Computed values

According to DFT-r2SCAN, Ga9Al7O24 (space group P1) has a hydrogenic donor binding energy of 31.97 meV, an effective Bohr radius of a hydrogenic donor of 16.4 Å and a static relative permittivity ε$_{r}$ screening a point charge of 13.6.